r2SCAN predicts that EuCuOSe (P4/nmm) has a formation energy of -1.85 eV per atom.
PBEsol predicts that AuInNi (Imma) (under uniaxial strain of +2% in the [010] direction) (remark: without LO-TO splitting) has a top zone-centre optical mode of 251 cm-1.
r2SCAN+rVV10 gives LiAt (lithium astatide) (Fm-3m) a B0 of 20 GPa.
r2SCAN predicts that Al₄CuRu (C2/m) (under uniaxial strain of +3% in the [100] direction) has a computed energy gap of 0.00 eV.
r2SCAN gives the (100) surface plane of AsPPt (P2₁3) (AsP-terminated, with Pt beneath) an energy of filled surface states above the top of the valence band of 0.30 eV, a depth of empty surface states below the conduction band minimum of 0.38 eV and a mean of the two principal surface stresses (tension positive) of -0.9 N/m.
PBEsol predicts that N₂V₂WZr (I-4m2) has a V/N of 11.6 A^3/atom.
r2SCAN predicts that the 119Sn Mössbauer spectrum of Ca2SnN2 (Cmce) has an isomer shift at Sn nuclei (CaSnO₃ or SnO₂ standard) of 1.65 mm/s, a Sn quadrupole splitting of -1.49 mm/s, a principal component of the electric field gradient at the tin site of 17.6 ×10²¹ V/m² and a ηQ(Sn) of 0.37.
HSE06 predicts that p-type transport in CuDyOSe (P4/nmm) has a maximum power factor per unit relaxation time (PF/τ) at room temperature of 18 ×10¹⁰ W/(m K² s), a maximum power factor per unit relaxation time (PF/τ) at 600 K of 38 ×10¹⁰ W/(m K² s) and a maximum power factor per unit relaxation time (PF/τ) at 900 K of 55 ×10¹⁰ W/(m K² s).
HSE06 gives GaGe₂P (I-42d) a computed energy gap of 1.02 eV.
r2SCAN gives Hf5Ru4Ag (P4/mmm) a density of electronic states at εF of 0.33 per eV per atom.
r2SCAN predicts that AuSb₃Zr₂ (P-4m2) has a L* value of 72, an a* of 5, a CIELAB b* (+ yellow, − blue) of -2 and a colour coordinate C* (CIELAB) of 5.
r2SCAN predicts that the PtSi/Si (001) interface, with In segregated at the interface has a specific interface energy γi of 0.85 J/m2.
r2SCAN gives CClLa₂N₃ (Cmmm) (calculated at 300 K) a lattice thermal conductivity κL of 3.7 W m-1 K-1, a κ_lat without phonon-isotope scattering of 3.7 W m-1 K-1, a lattice thermal conductivity κL for 100 nm grains of 2.8 W m-1 K-1, a lattice heat diffusivity of 2.1 mm²/s, a ρc_v of 1.76 MJ/(m³ K) and a heat-capacity-weighted phonon–phonon linewidth in per cent of frequency of 2.1.
r2SCAN gives InMgPd₄Sc₂ (P4/mmm) a L* value of 70, an a* of 1, a CIELAB b* (+ yellow, − blue) of 7 and a colour coordinate C* (CIELAB) of 7.
r2SCAN gives AuCa₂Si₃Zn₄ (P-4m2) a density of 5.72 g/cm³.
r2SCAN gives layered LiRhO2 (R-3m) a V/N of 9.4 A^3/atom.